Crystal & Symmetry & System & Method & Remark & V/N [Å3/atom] \\
\hline
CdI2-type NiO$_{2}$ & - & ε_[1$\bar{1}$00] = -1.6%, uniaxial & optB88-vdW & doubtful: it relaxed to a cell whose proportions differ from the given one's by over 8% & 10 \\
YHfB$_{3}$Sb & #187 & - & r2SCAN & - & 15 \\
Nb5RuSiGe & P-4m2 & 2 + 2 superlattice & PBEsol & - & 16 \\
W$_{0.5}$Mo$_{1.5}$B & #140 & randomly mixed alloy & r2SCAN & The cell didn't keep the structure that is given, since the atoms of one kind of site moved 0.18 Å together, so its values are those of a distorted form & 12 \\